Calculated properties

PuHo3Cs3S8 (R-3m) by r2SCAN+rVV10 shifted to the HSE06 gap (remark: 4f levels left out) => computed energy difference ΔE (absorption onset minus band gap) 0.20 eV, lowest photon energy with direct absorption coefficient α_dir ≥ 10 μm⁻¹ 3.98 eV, 589 nm absorption coefficient due to k-conserving transitions 0.19 per μm, limiting efficiency of a 0.5-micrometre-thick solar cell based on the direct absorption spectrum 17.2 %